Calculated properties

When orthorhombic Au6 Cr1 Pd5 [Immm] is calculated with PBEsol (remark: not the ground state), the net magnetic moment is 3.95 μB/formula unit.
We ran r2SCAN on monoclinic As2 Cu1 La1 [C2/m] and found that its magnetic moment is 0.00 μB/formula unit.
We ran r2SCAN on Mg2Sc2Zr6C3N7 [P-3m1] and found that its total magnetization is 0.00 μB per formula unit.
We ran r2SCAN on V64AgSi31C32 [P-6m2] and found that its total spin moment per formula unit is 0.00 μB.